{"formula": "monoclinic Ni3Ir2Zn2", "sg": "C2/m, monoclinic", "xc": "r2SCAN", "Ir magnetic moment [Bohr magnetons]": 0.43}
{"formula": "tetragonal HfNbMn2", "sg": "I4/mmm, tetragonal", "xc": "r2SCAN", "average QTAIM atomic volume of Hf [Å3]": 16.1, "average QTAIM atomic volume of Nb [Å3]": 19.3, "average QTAIM atomic volume of Mn [Å3]": 16.4}
{"formula": "hexagonal ZrRu6Si4", "sg": "P-6m2, hexagonal", "xc": "r2SCAN", "average volume per atom [Å^3/atom]": 14}
{"formula": "monoclinic SrMg", "sg": "C2/m, monoclinic", "xc": "r2SCAN", "ħω_p (intraband, unscreened) [eV]": 4.01, "minimum unscreened ħω_p over polarizations [eV]": 3.63, "lowest-energy plasmon [eV]": 8.79, "−ε′/ε″ (633 nm)": 1.3, "total solar absorptance of an opaque surface [%]": 30, "luminous transmittance T_lum for a 10 nm thin film [%]": 48}
{"formula": "Ca5Ga2Ge", "sg": "I4/mcm", "xc": "r2SCAN", "magnetisation μ_0M [T]": 0.033, "spin polarisation P(E_F) [%]": 18}
{"formula": "trigonal BaCaCu2Si2", "sg": "P-3m1, trigonal", "xc": "MACE-MPA-0 (machine-learned potential)", "remark": "without LO-TO splitting", "highest-frequency Γ mode without LO–TO splitting [cm^-1]": 216}
{"formula": "orthorhombic GaO", "sg": "Imm2, orthorhombic", "xc": "LDA", "average volume per atom [Å^3/atom]": 15}
{"formula": "rhombohedral Dy2GeAt2", "sg": "R-3m, rhombohedral", "xc": "HSE06", "remark": "4f levels left out", "calculated E_gap [eV]": 0.5}
{"formula": "SrNb7O9", "sg": "P4/mmm", "xc": "r2SCAN", "bulk modulus B [GPa]": 216}
{"formula": "Mn2AlB2 MAB phase", "sg": "Cmmm", "xc": "PBEsol", "ΔH_f [eV/atom]": -0.5}
{"formula": "monoclinic Fe(TeO3)F", "sg": "P2_1/c, monoclinic", "xc": "r2SCAN+U", "splitting between the top valence band and the next same-spin band [eV]": 0.00}
{"formula": "Mg2CdS3", "sg": "Fdd2", "case": "Mg on Cd's site", "xc": "r2SCAN with HSE06 band edges", "number of unpaired spins in charge state +1": 1, "number of unpaired spins in charge state 0": 0.00}